Computed values

When PbGe (space group F-43m) is calculated with DFT (PBE), the unit-cell volume is 269.8 Å³ and the number of formula units Z is 4.

We ran EAM (force field) on C14 Co2Ta (space group P6_3/mmc) and found that its unit-cell volume is 156.2 Å³ and its number of atoms in the cell is 12.

We ran DFT (PBEsol) on ScSbO4 (space group Cmmm) and found that its unit-cell volume (Z = 2) is 142.4 Å³.

We ran PBE+D3(BJ) on ordered Na0.5Li0.5Cl (space group P4/mmm) and found that its unit-cell volume is 76.37 Å³ and its number of atoms in the cell is 4.

We ran DFT (PBEsol) on LiK5SbAs (space group R3m) and found that its unit-cell volume (hexagonal axes) is 823.0 Å³, its number of formula units Z is 3 and its volume per atom is 34.29 Å³.

When silver tetrathiotungstate (space group I-42m) is calculated with r2SCANh, the unit-cell volume (Z = 2) is 359.8 Å³ and the volume per atom is 25.70 Å³.

We ran DFT (PBEsol) on Y2CaTeSe3 (space group Pm) and found that its unit-cell volume (Z = 1) is 202.8 Å³ and its volume per atom is 28.98 Å³.

We ran DFT (r2SCAN) on MoTiSi2 (space group Pmc2_1) and found that its unit-cell volume (Z = 18) is 1028 Å³.

We ran DFT (r2SCAN) on magnesium monosulfide (space group P6_3mc) and found that its unit-cell volume is 363.0 Å³, its number of formula units Z is 8 and its volume per atom is 22.69 Å³.

When ZnSrB2O5 (space group C2) is calculated with DFT (r2SCAN), the unit-cell volume (18 atoms) is 212.8 Å³.

When TiPt2Zn (space group P4/mmm) is calculated with DFT (r2SCAN), the unit-cell volume is 59.64 Å³ and the number of formula units Z is 1.

When rubidium tetrachlorocuprate(II) (space group Cmce) is calculated with B3LYP, the unit-cell volume is 885.1 Å³ and the number of formula units Z is 4.

We ran GFN1-xTB (tight binding) on 2H-gallium monophosphide and found that its unit-cell volume is 90.13 Å³, its number of atoms in the cell is 4 and its volume per atom is 22.53 Å³.

We ran rev-vdW-DF2 on 2H-WSSe and found that its unit-cell volume is 115.3 Å³, its number of formula units Z is 2 and its volume per atom is 19.21 Å³.

When Zr3TiS8 (space group R-3m) is calculated with HSE06+D3, the unit-cell volume (hexagonal axes) is 819.8 Å³ and the number of formula units Z is 3.

When hcp Y (space group P63/mmc) is calculated with DFT (PBE), the unit-cell volume is 65.70 Å³ and the number of atoms in the cell is 2.